compound  symmetry  method  result
C6H16N2O10Te2V2  #2  r²SCAN+rVV10  electrons per atom (filled shells, Te 5p) 1.8; band centre from the valence band top (filled shells, Te 5p) -4.01 eV
ScFe2In  #51  DFT-r2SCAN  electrons per atom (filled shells, Sc 3d) 1.9; band centre from the Fermi level (filled shells, Sc 3d) -1.89 eV; electrons per atom (filled shells, Fe 3d) 6.8; band centre from the Fermi level (filled shells, Fe 3d) -2.48 eV; electrons per atom (filled shells, In 5s) 1.2; band centre from the Fermi level (filled shells, In 5s) -6.24 eV
Sr2Ir3CuSn4  #115  DFT-r2SCAN  electrons per atom (filled shells, Sn 5p) 2.9; band centre from the Fermi level (filled shells, Sn 5p) -3.28 eV
Cr(BF4)2  #15  r²SCAN+U  electrons per atom (filled shells, Cr 3d) 4.2; band centre from the valence band top (filled shells, Cr 3d) -1.38 eV; electrons per atom (filled shells, B 2p) 0.8; band centre from the valence band top (filled shells, B 2p) -8.18 eV; electrons per atom (filled shells, F 2p) 5.5; band centre from the valence band top (filled shells, F 2p) -5.96 eV
Ta2Te3S  P-1  r²SCAN+rVV10  electrons per atom (filled shells, S 3p) 4.4; band centre from the Fermi level (filled shells, S 3p) -4.26 eV
LaY2Pd4Ga2  C2/m  DFT-r2SCAN  electrons per atom (filled shells, La 5d) 2.0; band centre from the Fermi level (filled shells, La 5d) -2.55 eV; electrons per atom (filled shells, La 4f) 0.2; band centre from the Fermi level (filled shells, La 4f) -2.18 eV; electrons per atom (filled shells, Y 4d) 1.9; band centre from the Fermi level (filled shells, Y 4d) -2.39 eV
Zr4Sb2AsP  #164  DFT-r2SCAN  electrons per atom (filled shells, As 4s) 1.5; band centre from the Fermi level (filled shells, As 4s) -11.98 eV; electrons per atom (filled shells, As 4p) 3.7; band centre from the Fermi level (filled shells, As 4p) -4.06 eV; electrons per atom (filled shells, P 3p) 3.7; band centre from the Fermi level (filled shells, P 3p) -4.07 eV
NASICON-type NaTi2(AsO4)3  -  DFT-r2SCAN  electrons per atom (filled shells, Ti 3d) 1.9; band centre from the valence band top (filled shells, Ti 3d) -3.62 eV; electrons per atom (filled shells, As 4s) 0.5; band centre from the valence band top (filled shells, As 4s) -8.65 eV; electrons per atom (filled shells, As 4p) 1.1; band centre from the valence band top (filled shells, As 4p) -4.89 eV